Computed values

We ran r²SCAN on ZrCoZnAl [F-43m] and found that its ε_2 at 0.5 eV excluding the intraband (Drude) term is 43, its ε_2 at 0.75 eV excluding the intraband (Drude) term is 21, its ε_2 at 1 eV excluding the intraband (Drude) term is 25, its ε_2 at 1.25 eV excluding the intraband (Drude) term is 40, its ε_2 at 1.5 eV excluding the intraband (Drude) term is 36 and its ε_2 at 2 eV excluding the intraband (Drude) term is 21.
When Cu14AuGe [Amm2] is calculated with r²SCAN, the average Bader charge of Cu is 0.04 e, the average Bader charge of Au is -0.62 e and the average Bader charge of Ge is 0.10 e.
When In2SiF6 [Fmmm] is calculated with r²SCAN+rVV10, the compression modulus is 20 GPa.
When Mn3Cr3O8 [C2/m] is calculated with r²SCAN+U, the largest sphere-integrated spin magnetic moment is 3.97 μ_B.
When SrGa6 [P4/mmm] is calculated with PET-MAD-S 1.6 (machine-learned potential), the lowest optical-branch frequency at the BZ center (negative for an imaginary mode) is 12.05 cm^-1.
We ran r²SCAN+rVV10 on Cs2PaU2S6 [C2/m] and found that its ΔE_hull is 22 meV atom⁻¹, its cohesive energy per atom is 5.35 eV per atom, its theoretical density is 5.45 g/cm^3 and its formation energy with SOC is -1.797 eV per atom.
When ErPdBi [F-43m] is calculated with AM05, the volume per atom is 23.8 A^3/atom.
When CaScMg6 [P4/mmm] is calculated with r²SCAN, the calcium 3d density of states at the Fermi energy per eV per calcium atom is 0.97 and the scandium 3d density of states at the Fermi energy per eV per scandium atom is 2.01.
We ran r²SCAN on a (110)-oriented ZrGe2O6 surface [C2/c] (top layer O, then O and Zr, from the bulk band edges) and found that its surface ionization potential is 7.56 eV.
We ran r²SCAN+rVV10 on Cs3AcSb2Te6 [C2/m] and found that its mean atoms-in-molecules (AIM) basin volume for Cs is 41.1 Å^3, its mean atoms-in-molecules (AIM) basin volume for Ac is 27.9 Å^3, its mean atoms-in-molecules (AIM) basin volume for Sb is 26.0 Å^3 and its mean atoms-in-molecules (AIM) basin volume for Te is 48.5 Å^3.
We ran phonons alone in PBEsol, with the spins held in order, at 300 K on MnFe2Co4Ge [I4/mmm] and found that its resistivity due to electron-phonon scattering at room temperature is 9.41 micro-ohm cm and its electron mean free path due to electron-phonon scattering at room temperature is 22.5 nm.
We ran HSE06+D3 on AgHS [Aem2] (-0.75% equibiaxial strain in (100)) and found that its calculated band gap E_g is 3.01 eV.
When FrGeF5 [Imma] is calculated with r²SCAN, the average electron effective mass is 0.58 m0.
We ran r²SCAN on Ca2ZnSn [Amm2] and found that its CIELAB lightness L* is 70, its CIE 1976 a* coordinate is 6, its CIE b* is 0.00 and its CIE 1976 a,b chroma is 6.
We ran r²SCAN+rVV10 on BiOF(001) [P4/nmm] grown on MoTe2(0001) [P63/mmc] and found that its interface separation energy is 0.338 J/m², its shortest interatomic distance across the interface is 3.21 Å and its potential step due to the interface dipole is 0.0192 eV.
When the (100) surface of Rh2Pt [Pnma] (8.1 Å film) is calculated with PET-OMat-S (machine-learned potential), the surface energy per unit area is 2.27 J/m².
When RaPdF4 [Cmc21] is calculated with r²SCAN, the mean atoms-in-molecules (AIM) basin volume for Ra is 27.9 Å^3, the mean atoms-in-molecules (AIM) basin volume for Pd is 14.7 Å^3 and the mean atoms-in-molecules (AIM) basin volume for F is 14.8 Å^3.
When Cu(NH3)5F2·NH3 [P21] is calculated with r²SCAN+rVV10, the minimum N–H interatomic distance is 1.02 Å, the minimum H–F interatomic distance is 1.79 Å and the minimum Cu–N interatomic distance is 2.01 Å.
When Cs2Na2ZnAs2 [R-3m] is calculated with r²SCAN+rVV10, the electron DOS effective mass is 0.27 m0, the CB effective density of states at room temperature is 3.6e+18 cm⁻³, the E_CB2 − E_CB1 is 1.73 eV, the effective mass of a hole (m*_h) is 2.2 m0, the hole DOS effective mass is 8.7 m0 and the effective DOS N_v (T = 300 K) is 6.4e+20 cm⁻³.
We ran r²SCAN with HSE06 band edges on CdZnTe2(001) with a Sc overlayer (remark: this method failed a lab check: a barrier's change between two contacts on one III–V crystal; this method failed a lab check: a barrier's change between two nitrides or other such compounds on Si or Ge) and found that its Φ_Bp is 1.39 eV.
We ran r²SCAN+U on GdCrRuO6 [Cc] and found that its ΔE_hull is 30 meV atom⁻¹ and its theoretical density is 6.17 g/cm^3.
We ran r²SCAN+rVV10 on K4OI2 [I4/mmm] and found that its average Bader charge of K is 0.79 e, its average Bader charge of O is -1.52 e and its average Bader charge of I is -0.83 e.
When Al3BP3As [Pmm2] (+0.5% equibiaxial strain in (001)) is calculated with r²SCAN, the calculated E_g^dir is 1.084 eV.
When TlAuCl2F2 [C2/c] is calculated with r²SCAN+rVV10, the average electron effective mass is 2.90 m0.
When LaRu2In2B [P4/mmm] is calculated with PET-OMat-S (machine-learned potential), the VRH shear modulus G is 78.31 GPa, the Young's modulus E in the Hill approximation is 193.3 GPa, the elastic modulus C11 is 267.2 GPa, the elastic modulus C12 is 61.21 GPa, the elastic modulus C13 is 62.49 GPa and the elastic modulus C33 is 194.1 GPa.
When InF3 (R-3c) is measured, the band gap is 8.2 eV. We ran HSE06+D3 on InF3 [R-3c] and found that its calculated band gap E_g is 6.49 eV.
We ran r²SCAN+rVV10 on Pr4Cu2O7 [C2/m] (remark: 4f moments left out) and found that its magnetic moment is 0.00 μB per atom.
When CsLaS2 [R-3m] is calculated with r²SCAN+rVV10, the ΔE_hull is 0.0 meV atom⁻¹, the cohesive energy per atom is 4.98 eV per atom and the theoretical density is 4.32 g/cm^3.
We ran r²SCAN+rVV10 on BiGaTe [Pm] and found that its stiffness coefficient c11 is 50.7 GPa, its stiffness coefficient c12 is 17.2 GPa, its stiffness coefficient c13 is 8.2 GPa, its stiffness coefficient c22 is 67.6 GPa, its stiffness coefficient c23 is 10.1 GPa and its stiffness coefficient c33 is 28.1 GPa.
We ran r²SCAN+SOC on conduction-band electrons in PtGeS3 [C2/m] and found that its maximum PF/τ at room temperature is 10 ×10¹⁰ W/(m K² s).
We ran r²SCAN on CuSn4 [P3121] and found that its theoretical density is 7.313 g/cm^3, its average nearest-neighbor distance ⟨d_NN⟩ is 2.782 Å, its lattice constant a is 6.829 Å, its unit cell dimension c is 9.082 Å and its mean distance between the copper site and the 8 closest atoms is 2.819 Å.
We ran r²SCAN+rVV10 on KLiPbCl4 [P21/m] and found that its ΔE_hull is 44 meV atom⁻¹, its cohesive energy per atom is 3.41 eV per atom, its theoretical density is 3.62 g/cm^3 and its formation energy with SOC is -1.810 eV per atom.